La3CuO2S3 (Pnma), copper on the lanthanum site, Wyckoff position 4c at (0.37, 0.25, 0.1) by HSE (remark: further charges may be stable) -> transition level above valence band (-1/-2) 0.09 eV, transition level below conduction band (-1/-2) 1.74 eV
SrZnAsF (P4/nmm), vacancy on the strontium sublattice by r²SCAN with HSE06 band edges -> transition level above valence band (0/-1) 0.04 eV, transition level below conduction band (0/-1) 1.46 eV, transition level above valence band (-1/-2) 0.16 eV, transition level below conduction band (-1/-2) 1.34 eV
ZrSnF6 (P2/c), dysprosium-on-tin substitution by r²SCAN+rVV10 with HSE06 band edges (remark: 4f levels left out) -> transition level above valence band (+1/0) 3.58 eV, transition level below conduction band (+1/0) 1.44 eV
sillimanite (Al2SiO5) (Pnma), interstitial Al by HSE -> transition level above valence band (+3/+2) 4.51 eV, transition level below conduction band (+3/+2) 2.56 eV, transition level above valence band (+2/+1) 4.73 eV, transition level below conduction band (+2/+1) 2.34 eV, transition level above valence band (+1/0) 5.21 eV, transition level below conduction band (+1/0) 1.86 eV